Computed values

Task: estimate the PBEsol result for orthorhombic Sr4ZnCd (Cmmm).
Answer: cell volume (12 atoms) 442.3 Å³

Q: What does PBEsol give for rhombohedral ZrTaC2 (R-3m)?
A: The conventional cell volume (hexagonal axes) is 141.2 Å³, the number of formula units Z is 3 and the volume per atom is 11.76 Å³.

Task: estimate the r2SCAN result for tetragonal Co4Be3P (I4/mmm).
Answer: cell volume V (16 atoms) 139.7 Å³

Q: What does MACE-MPA-0+D3(BJ) (machine-learned potential) give for tetragonal SrTiO3 (P4mm)?
A: The unit cell volume is 60.26 Å³, the number of atoms in the cell is 5 and the volume per atom is 12.05 Å³.

Q: What does SevenNet-0 (machine-learned potential) give for Pd4Ni (C2/m)?
A: The unit cell volume (Z = 2) is 146.7 Å³.

Task: estimate the PBEsol result for tetragonal BaSc2SnO6 (P4/mmm).
Answer: cell volume 134.7 Å³ and number of formula units Z 1

Task: estimate the EAM (force field) result for tetragonal CuPt (P4/mmm).
Answer: conventional cell volume 25.58 Å³ and number of formula units Z 1

Q: What does HSE06+D3(BJ) give for monoclinic PtPdS4 (C2/m)?
A: The conventional cell volume (12 atoms) is 198.0 Å³.

Q: What does r2SCAN give for orthorhombic Ga2Al2N3P (Cmm2)?
A: The unit cell volume is 207.5 Å³ and the number of atoms in the cell is 16.

Q: What does HSE06 give for monoclinic BeZnSe2 (Cc)?
A: The unit-cell volume is 636.2 Å³, the number of atoms in the cell is 32 and the volume per atom is 19.88 Å³.

Q: What does HSE06+D3 give for rhombohedral Sb2Te2S (R-3m)?
A: The volume of the unit cell (hexagonal axes) is 413.4 Å³ and the number of atoms in the cell is 15.

Task: estimate the PBEsol result for monoclinic Rb2K2AgAuSb2 (Pm).
Answer: cell volume V (16 atoms) 556.4 Å³

Q: What does PET-OMAD-S (machine-learned potential) give for trigonal InBNP (P3m1)?
A: The cell volume V (Z = 1) is 54.99 Å³.

Task: estimate the r2SCAN result for monoclinic SrGdAgS3 (C2/m).
Answer: unit-cell volume 566.9 Å³ and number of atoms in the cell 24

Task: estimate the GFN1-xTB (tight binding) result for tetragonal SnSi2 (I41/amd).
Answer: unit cell volume (Z = 4) 300.1 Å³

Q: What does HSEsol+SOC give for tetragonal Ti4TaC5 (I4/m)?
A: The conventional cell volume (20 atoms) is 200.3 Å³.

Task: estimate the SCAN+rVV10 result for tetragonal ScZrV2Bi2 (I4mm).
Answer: unit cell volume 242.6 Å³, number of formula units Z 2 and volume per atom 20.22 Å³

Task: estimate the BEEF-vdW result for trigonal HfPt2Se3Te3 (P3m1).
Answer: unit cell volume (9 atoms) 238.4 Å³

Task: estimate the r2SCAN result for cubic PaON (F-43m).
Answer: unit cell volume (12 atoms) 157.4 Å³

Task: estimate the r2SCAN+rVV10 result for 2H-NbSe2.
Answer: volume of the unit cell (6 atoms) 134.1 Å³

Task: estimate the LDA result for A15 Nb3Ir.
Answer: volume of the unit cell (Z = 2) 131.6 Å³

Q: What does r2SCAN+U give for rhombohedral KPuO2 (R-3m)?
A: The conventional cell volume (hexagonal axes, 12 atoms) is 209.8 Å³ and the volume per atom is 17.48 Å³.

Task: estimate the r2SCAN+D3(BJ) result for monoclinic WMo2Se4Te2 (Cm).
Answer: unit cell volume (Z = 2) 399.2 Å³ and volume per atom 22.18 Å³

Task: estimate the r2SCAN+rVV10 result for rhombohedral Sr2Cu2Al (R-3m).
Answer: unit-cell volume (hexagonal axes) 430.9 Å³, number of atoms in the cell 15 and volume per atom 28.73 Å³